formula	space group	method	result
CdTiN2	Pna21, No. 33	GGA-PBEsol	cell volume V 220.1 Å³; number of atoms in the cell 16; volume per atom 13.76 Å³
Ag8Si	I4/mmm, No. 139	GGA-PBEsol	volume of the conventional unit cell (Z = 2) 294.6 Å³; volume per atom 16.37 Å³
CaSiP2O8	C2/m, No. 12	HSE06	volume of the unit cell (Z = 2) 266.5 Å³
YAl2	Fd-3m, No. 227	r²SCAN	conventional cell volume 483.6 Å³; number of formula units Z 8; volume per atom 20.15 Å³
LiZrCu4	F-43m, No. 216	MACE-MPA-0 (machine-learned potential)	unit-cell volume (Z = 4) 342.0 Å³; volume per atom 14.25 Å³
HfAgCu4	F-43m, No. 216	HSE06	conventional cell volume (Z = 4) 338.1 Å³; volume per atom 14.09 Å³
YTaON2	Cmcm, No. 63	r²SCAN	conventional cell volume 239.0 Å³; number of atoms in the cell 20
Zr2Ge2SeO	P4mm, No. 99	GGA-PBE	volume of the conventional unit cell (6 atoms) 104.5 Å³